Simulation summary

Calculations on Nb3Br8 (P-3m1) with r²SCAN+rVV10 yield a monolayer total magnetic moment of 1 μB per formula unit, a layer height h from lowest to highest nucleus of 3.75 Å, a relaxation strain of the exfoliated layer of 0.0 %, a stacking period per layer in the parent crystal of 6.52 Å and a min. interlayer contact length of 3.66 Å.